{"compound": "Co2NiIr2Al5", "space_group": "P-1", "system": "P-1 order", "method": "PBEsol+DMFT", "electronic heat capacity coefficient γ [mJ/(mol K²)]": 11.62}